Calculated properties

At the r2SCAN meta-GGA level, orthorhombic Sr2PdPtAl4 (Amm2) shows a states at Fermi level with spin-orbit coupling of 0.44 per eV per atom.

At the r2SCAN meta-GGA level, tetragonal Pt9Sn2Ge (P4/mmm) shows a resistivity times mean free path along worst axis of 34.4 ×10⁻¹⁶ Ω m².

At the HSE06 + SOC level, the interface of GaP0.3125As0.6875 with GaP0.5As0.5, coherently strained to (001)-oriented Al0.5Ga0.5P shows an electron barrier from the first layer into the second of 0.000950 eV, a hole barrier from the first layer into the second of 0.139 eV, a calculated first layer's gap of 1.70 eV and a calculated second layer's gap of 1.84 eV.

According to r2SCAN meta-GGA, orthorhombic FeBe2B2 (Pnnm) has a shear modulus of 114.4 GPa and a Young's modulus of 282 GPa.

At the r2SCAN+D4 level, monoclinic BiAsO3 (P21/c) shows a calculated band gap of 3.21 eV.

At the DFT (PBEsol) level, rhombohedral HgZn3S3Se (R3m) shows a lowest optical phonon at the zone centre (negative if imaginary) of 44.55 cm⁻¹.

According to r2SCAN meta-GGA, the (100) facet of CuAl2-type Cr2B (terminated by half a layer of B, with Cr beneath) has a surface energy of 4.07 J/m².

At the r2SCAN+rVV10 with HSE06 band edges level, Fm-3m KI(110) on I-42d CuInSe2(110) shows a valence offset (film less substrate) of -1.69 eV and a conduction offset (film less substrate) of 2.28 eV.

According to r2SCAN+rVV10, As0.38Se0.62 glass (remark: a learned potential made the glass) has a density of 4.42 g/cm³.

At the r2SCAN meta-GGA level, TiAu6Al2 (Fmmm) shows an interband ε2 (3 eV) of 17 and an interband ε2 (5 eV) of 7.6.

At the r2SCAN+rVV10 with HSE06 band edges level, P42/mnm MgSb2O6(100) on P4mm BaTiO3(100) shows a valence offset (film less substrate) of -1.82 eV and a conduction offset (film less substrate) of -1.84 eV.

At the r2SCAN meta-GGA level, Li2In2GeS6 (Cc) (remark: signs depend on the cell's orientation) shows a piezoelectric strain coefficient (d11) of 4.4 pC/N, a piezoelectric strain coefficient (d12) of -2.8 pC/N, a piezoelectric strain coefficient (d13) of -0.7 pC/N, a piezoelectric strain coefficient (d15) of 4.3 pC/N, a piezoelectric strain coefficient (d24) of 8.2 pC/N and a piezoelectric strain coefficient (d26) of -7.1 pC/N.

At the r2SCAN shifted to the HSE06 gap + SOC level, rhombohedral Bi3Mg2Nb3O14 (R-3m) shows a refractive index at 589 nm (across c) of 2.55 and a refractive index at 589 nm (along c) of 2.74.

At the r2SCAN+rVV10 level, tetragonal La2CoGaSb (P4/mmm) shows a field gradient Vzz (La) of 13.8 ×10²¹ V/m², a field gradient's asymmetry (La) of 0.58, a quadrupole coupling size (La) of 68.5 MHz, a highest NQR line (La) of 14.2 MHz, a field gradient Vzz (Co) of -15.0 ×10²¹ V/m² and a field gradient's asymmetry (Co) of 0.00.

According to r2SCAN + SOC, hole carriers in orthorhombic AgAlSnS4 (Imma) (remark: The undoped crystal's own electrons and holes change the coefficient by 10 μV/K or more up to 10¹⁹ per cm³ at 900 K, and the second set's often at heavier doping and lower temperature too. Those values hang on the gap, and on giving electrons and holes the same relaxation time. r2SCAN usually makes a gap too narrow. HSE06 gives these bands a gap of 1.41 eV) has a Seebeck coefficient at 900 K (doping 1e+18 per cm³) of 121 μV/K, a Seebeck coefficient at 900 K (doping 1e+19 per cm³) of 575 μV/K, a Seebeck coefficient at 900 K (doping 1e+20 per cm³) of 398 μV/K and a Seebeck coefficient at 900 K (doping 1e+21 per cm³) of 204 μV/K.

According to HSE06 hybrid DFT, tetragonal Cs2BiCl5 (I4mm) has a calculated widest gap near the Fermi level of 4.396 eV and a calculated gap between filled and empty levels of 4.396 eV.

At the HSE06 hybrid DFT level, the (101) facet of tetragonal Bi2Cu2O2TeS (P4mm) (S-terminated, with Cu beneath, from the bulk band edges) shows a surface electron affinity of 4.54 eV.

According to r2SCAN meta-GGA, monoclinic Pd2Au8Sn (C2/m) has a nearest neighbours (Pd–Au) of 2.82 Å, a nearest neighbours (Au–Au) of 2.85 Å and a nearest neighbours (Au–Sn) of 2.92 Å.

According to r2SCAN+U, monoclinic Na2MnGeO4 (Pc) has an elastic constant (C46) of 0.0 GPa.

According to r2SCAN meta-GGA, EuCr2As2 (I4/mmm) (remark: metallic, and in good metals electrons carry most of the heat) has a bulk over shear modulus of 1.97, a longitudinal sound speed of 3.91 km/s, a transverse sound speed of 2.15 km/s, a mean sound speed of 2.40 km/s, a Debye temperature of 263 K and a minimum lattice thermal conductivity of 0.62 W/(m K).

According to HSEsol, PdSn2 (Pnnm) has a density of states within about 0.2 eV of the Fermi level of 0.313 states/eV per atom.

At the r2SCAN meta-GGA level, tetragonal Nb6MoRh (I4/mmm) shows a plasma frequency of 5.58 eV, a rms Fermi velocity of 5.76 ×10⁵ m/s, a resistivity times mean free path of 10.0 ×10⁻¹⁶ Ω m², a lowest plasma frequency of 4.41 eV, a highest plasma frequency of 6.08 eV and a resistivity times mean free path along best axis of 8.45 ×10⁻¹⁶ Ω m².

At the r2SCAN with HSE06 band edges level, Ge substituting for Sb (Ge_Sb) in monoclinic RhSb2 (P21/c) (site multiplicity 4, Wyckoff letter e, coordinates 0.16 0.14 0.83) shows a transition level above valence band (0/-1) of 0.00 eV and a transition level below conduction band (0/-1) of 0.11 eV.

According to HSE06 hybrid DFT, the (110) facet of tetragonal Ga2TeS2 (I41md) (Ga-terminated, with half a layer of S and Te beneath, from the bulk band edges) has a surface ionization energy of 6.09 eV.

According to HSE06 + SOC, n-type carriers in tetragonal Ag6SiO4(SO4) (I41/amd) has a Seebeck coefficient at 900 K (doping 1e+18 per cm³) of -512 μV/K, a Seebeck coefficient at 900 K (doping 1e+19 per cm³) of -380 μV/K, a Seebeck coefficient at 900 K (doping 1e+20 per cm³) of -193 μV/K and a Seebeck coefficient at 900 K (doping 1e+21 per cm³) of -58 μV/K.

At the r2SCAN meta-GGA level, the (001) facet of orthorhombic CuSbSe (Pmn21) shows a surface energy of 0.36 J/m².

At the rev-vdW-DF2 level, Zr substituting for Ta (Zr_Ta) in 1T-TaS2 (P-3m1) (11.1% Zr-doped) shows a density of states within about 0.4 eV of the Fermi level of 0.451 states/eV per atom.

According to r2SCAN+rVV10, In(101) on PtCoO2(11−20) (delafossite structure) has a spacing of 1.89 Å.

According to r2SCAN+rVV10, Ag3InHfTe4 (P-43m) has an energy above hull of 187 meV/atom, a cohesive energy of 3.49 eV/atom, a density of 6.13 g/cm³ and a formation energy with spin-orbit coupling of -0.277 eV/atom.

At the HSE06 hybrid DFT level, KNaAgPS4 (I-4) shows a calculated least direct gap of 3.24 eV and a calculated band gap with spin-orbit coupling of 3.20 eV.

According to r2SCAN meta-GGA, CaLaAl3O7 (P21) has an elastic constant (C46) of 3.5 GPa.

At the r2SCAN+rVV10 and r2SCAN level, triclinic Se2S (P1) (remark: signs depend on the cell's orientation) shows a piezoelectric stress coefficient (e11) of -0.05 C/m², a piezoelectric stress coefficient (e12) of 0.00 C/m², a piezoelectric stress coefficient (e13) of -0.02 C/m², a piezoelectric stress coefficient (e14) of 0.03 C/m², a piezoelectric stress coefficient (e15) of 0.00 C/m² and a piezoelectric stress coefficient (e16) of -0.04 C/m².